formula  space group  theory  result
Ac2Mo2O7  I41/a  r²SCAN+U  conventional cell volume (Z = 4) 634.5 Å³
Y-Cu-Al compound Y3Cu2Al  #123  SevenNet-0 (machine-learned potential)  unit-cell volume (Z = 1) 132.3 Å³; volume per atom 22.05 Å³
FeSbAs  #31  DFT-LDA  unit cell volume (6 atoms) 100.5 Å³; volume per atom 16.75 Å³
SrAgBi  I41md  HSE06 hybrid DFT  unit-cell volume 382.2 Å³; number of formula units Z 4
Pd-Cd compound PdCd  #221  PET-OMAD-S (machine-learned potential)  volume of the unit cell 33.10 Å³; number of formula units Z 1
face-centered cubic Ti  -  GGA-PBEsol  unit cell volume 66.36 Å³; number of atoms in the cell 4
Ru-Bi compound RuBi2  #225  vdW-DF3-opt1  unit cell volume 290.7 Å³; number of atoms in the cell 12
Ni-Zn-Sn compound NiZnSn2  #164  GGA-PBEsol  conventional cell volume 74.70 Å³; number of atoms in the cell 4; volume per atom 18.68 Å³
SnGe2C  P-6m2  r2SCAN meta-GGA  unit cell volume 156.3 Å³; number of formula units Z 2
Mn-Ru-Sn compound MnRu2Sn  #123  HSE06 hybrid DFT  unit-cell volume 60.37 Å³; number of atoms in the cell 4; volume per atom 15.09 Å³
TiNi6P  P4/mmm  SG4  cell volume (8 atoms) 86.05 Å³
Pd3PtSb  C2/m  r2SCAN meta-GGA  volume of the conventional unit cell (Z = 4) 328.2 Å³